Calculated properties

| Crystal | Method | Unit cell volume (Z = 2) [Å³] | Volume per atom [Å³] |
|---|---|---|---|
| brannerite-type ZnV2O6 | LDA | 187.1 | 10.39 |